Computed values

La2Ag (I4/mcm) was studied in r²SCAN, where its energy above the convex hull equals 33 meV per atom, its atomization energy per atom equals 3.73 eV atom⁻¹, its DOS(EF) equals 1.17 per eV per atom, its bare Sommerfeld coefficient equals 8.28 mJ/(mol K²) and its theoretical density equals 6.95 g/cm³.
Within r2SCAN+rVV10, AuTe2F (Cm) is found to have an energy above the convex hull of 85 meV per atom, an atomization energy per atom of 3.10 eV atom⁻¹, a DOS(EF) of 0.03 per eV per atom, a bare Sommerfeld coefficient of 0.32 mJ/(mol K²), a theoretical density of 8.00 g/cm³ and a formation energy per atom including spin-orbit coupling of -0.671 eV atom⁻¹.
Within r²SCAN, benitoite-type BaSnSi3O9 is found to have a lattice vibrational entropy at 50 K of 20 J/(mol K), a lattice vibrational entropy at 100 K of 64 J/(mol K), a lattice vibrational entropy at 200 K of 158 J/(mol K), a lattice vibrational entropy at 298 K of 239 J/(mol K), a lattice vibrational entropy at 600 K of 427 J/(mol K) and a lattice vibrational entropy at 1000 K of 591 J/(mol K).
NiCu2Ga8 (C2/m) was studied in r²SCAN, where its energy above the convex hull equals 112 meV per atom, its atomization energy per atom equals 3.24 eV atom⁻¹, its DOS(EF) equals 0.35 per eV per atom, its bare Sommerfeld coefficient equals 9.0 mJ/(mol K²) and its theoretical density equals 7.24 g/cm³.
A15 Mo3Si was studied in PBEsol+DMFT, where its Sommerfeld coefficient equals 4.972 mJ/(mol K²).
Cs2Ti(IO3)6 (R-3) was studied in r²SCAN, where its lattice vibrational entropy at 50 K equals 100 J/(mol K), its lattice vibrational entropy at 100 K equals 256 J/(mol K), its lattice vibrational entropy at 200 K equals 513 J/(mol K), its lattice vibrational entropy at 298 K equals 710 J/(mol K), its lattice vibrational entropy at 600 K equals 1118 J/(mol K) and its lattice vibrational entropy at 1000 K equals 1444 J/(mol K).
Within PET-OMAD-S (machine-learned potential), PdBaAs (P-6m2) is found to have a S(298.15 K) of 134.94 J/(mol K).
CoNi (R-3m) was studied in PBEsol+DMFT at 600 K with a fixed double counting, where its relative DMFT spectral weight of the magnetic ions at the poorer gap edge (taken as 0 for no gap or a gap set by a wide band) equals 0.00 % and its electronic heat capacity coefficient by DMFT equals 32.2 mJ/(mol K²).
Within r²SCAN, TiFe4In (F-43m) is found to have an energy above the convex hull of 30 meV per atom, an atomization energy per atom of 4.38 eV atom⁻¹, a DOS(EF) of 0.68 per eV per atom, a bare Sommerfeld coefficient of 9.60 mJ/(mol K²) and a theoretical density of 7.74 g/cm³.
W2RuPt (P4/mmm) was studied in PET-OMAD-S (machine-learned potential), where its S(298.15 K) equals 140.84 J/(mol K).
TiRhCoZn (F-43m) (external pressure of 20 GPa) was studied in PBEsol+DMFT, where its Sommerfeld coefficient equals 1.436 mJ/(mol K²).
Within r²SCAN, Ti5Nb5V2 (C2/m) is found to have an energy above the convex hull of 59 meV per atom, an atomization energy per atom of 5.37 eV atom⁻¹, a DOS(EF) of 1.37 per eV per atom, a bare Sommerfeld coefficient of 38.9 mJ/(mol K²) and a theoretical density of 6.50 g/cm³.
Pb2HgO2I2 (C2/m) was studied in r2SCAN+rVV10, where its lattice vibrational entropy at 50 K equals 67.9 J/(mol K), its lattice vibrational entropy at 100 K equals 142.1 J/(mol K), its lattice vibrational entropy at 200 K equals 238.0 J/(mol K), its lattice vibrational entropy at 298 K equals 300.3 J/(mol K), its lattice vibrational entropy at 600 K equals 417.2 J/(mol K) and its lattice vibrational entropy at 1000 K equals 505.4 J/(mol K).
Within r2SCAN+U, Mn6O11F (C2) is found to have an energy above the convex hull of 28 meV per atom, a DOS(EF) of 0.11 per eV per atom, a bare Sommerfeld coefficient of 4.7 mJ/(mol K²) and a theoretical density of 5.08 g/cm³.
Within PBEsol+DMFT, Fe6Mn5Ni (Immm) is found to have a Sommerfeld coefficient of 92.77 mJ/(mol K²).
LiAg2F4 (Fddd) was studied in r²SCAN, where its energy above the convex hull equals 42 meV per atom, its atomization energy per atom equals 3.32 eV atom⁻¹, its DOS(EF) equals 0.25 per eV per atom, its bare Sommerfeld coefficient equals 4.06 mJ/(mol K²) and its theoretical density equals 5.31 g/cm³.
Within r²SCAN, FeNi14P (P4/mmm) is found to have an energy above the convex hull of 71 meV per atom, an atomization energy per atom of 4.65 eV atom⁻¹, a DOS(EF) of 1.13 per eV per atom, a bare Sommerfeld coefficient of 42.6 mJ/(mol K²) and a theoretical density of 8.93 g/cm³.
Fe4Rh (C2/m) was studied in r²SCAN, where its energy above the convex hull equals 54 meV per atom, its atomization energy per atom equals 4.90 eV atom⁻¹, its DOS(EF) equals 0.42 per eV per atom, its bare Sommerfeld coefficient equals 4.95 mJ/(mol K²) and its theoretical density equals 8.69 g/cm³.
Ni3Si2 (Fdd2) was studied in r²SCAN, where its energy above the convex hull equals 80 meV per atom, its atomization energy per atom equals 5.09 eV atom⁻¹, its DOS(EF) equals 0.29 per eV per atom, its bare Sommerfeld coefficient equals 3.40 mJ/(mol K²) and its theoretical density equals 7.19 g/cm³. Experiment gives Ni3Si2 (orthorhombic, Cmc21) a density of 6.75 g/cm³.
Ba2Pd6AgGe (C2/m) was studied in r²SCAN, where its energy above the convex hull equals 54 meV per atom, its atomization energy per atom equals 4.05 eV atom⁻¹, its DOS(EF) equals 0.34 per eV per atom, its bare Sommerfeld coefficient equals 8.0 mJ/(mol K²) and its theoretical density equals 8.17 g/cm³.
Within r2SCAN+rVV10, Bi2AsS (R-3m) is found to have an energy above the convex hull of 130 meV per atom, an atomization energy per atom of 2.89 eV atom⁻¹, a DOS(EF) of 0.46 per eV per atom, a bare Sommerfeld coefficient of 4.36 mJ/(mol K²), a theoretical density of 8.45 g/cm³ and a formation energy per atom including spin-orbit coupling of -0.055 eV atom⁻¹.
Within r²SCAN, Ti5S8 (C2/m) is found to have a lattice vibrational entropy at 50 K of 16 J/(mol K), a lattice vibrational entropy at 100 K of 74 J/(mol K), a lattice vibrational entropy at 200 K of 212 J/(mol K), a lattice vibrational entropy at 298 K of 320 J/(mol K), a lattice vibrational entropy at 600 K of 532 J/(mol K) and a lattice vibrational entropy at 1000 K of 694 J/(mol K).
TiNiSi2 (P4/nmm) was studied in r²SCAN, where its lowest Γ-point phonon frequency excluding acoustic modes (imaginary reported as negative) equals 155.9 cm^-1, its isotropically averaged linear thermal expansion coefficient (TEC) at 300 K equals 9.581 10⁻⁶/K, its macroscopic Grüneisen parameter at 300 K equals 1.446, its isobaric heat capacity at 300 K equals 89.56 J/(mol K) and its S(298.15 K) equals 90.40 J/(mol K).
Within r²SCAN, YZr2Fe9 (R-3m) is found to have an energy above the convex hull of 0.0 meV per atom, an atomization energy per atom of 4.91 eV atom⁻¹, a DOS(EF) of 0.49 per eV per atom, a bare Sommerfeld coefficient of 13.8 mJ/(mol K²) and a theoretical density of 7.28 g/cm³.